| formula | symmetry | case | theory | remark | result |
|---|---|---|---|---|---|
| Cu₂Au₆Sn | #12 | - | r2SCAN meta-GGA | - | elastic constant (C11) 137 GPa; elastic constant (C12) 126 GPa; elastic constant (C13) 93.8 GPa; elastic constant (C22) 142 GPa; elastic constant (C23) 119 GPa; elastic constant (C33) 123 GPa |
| LiVCoAl | F-43m | - | HSE06 hybrid DFT | - | calculated least direct gap 1.28 eV; calculated band gap with spin-orbit coupling 0.96 eV |
| (001) MgSnP₂ surface | #122 | - | r2SCAN meta-GGA | - | surface energy 0.86 J/m2 |
| calcium stannate | #127 | at the lattice parameters of CaZrO₃ | TASK | - | onset of strong absorption (10 per μm) 4.791 eV; reflectance at 589 nm 8.815 %; refractive index at 589 nm 1.845; extinction coefficient at 589 nm 0.000; refractive index at 193 nm 2.065; extinction coefficient at 193 nm 0.326 |
| cuspidine-type Nd₄Al₂O₉ | - | - | r2SCAN meta-GGA | 4f levels left out | calculated least direct gap 4.59 eV |
| lanthanum disilicate | #1 | at 300 kelvin | r2SCAN meta-GGA | - | lattice thermal conductivity within one 100 nm grain (a) 1.9 W/(m K); lattice thermal conductivity within one 100 nm grain (b) 1.6 W/(m K); lattice thermal conductivity within one 100 nm grain (c) 1.4 W/(m K) |
| P-3m1 La2O2S(0001) on R-3m LaSb5O12(10-11) | - | - | r2SCAN+rVV10 with HSE06 band edges | - | valence offset (film less substrate) 1.30 eV; conduction offset (film less substrate) 0.683 eV |
| Hf3Be5Si | P-6m2 | - | r2SCAN meta-GGA | - | density 8.43 g/cm³; energy above competing phases 45 meV/atom; cohesive energy 5.13 eV/atom; states at Fermi level 0.28 per eV per atom |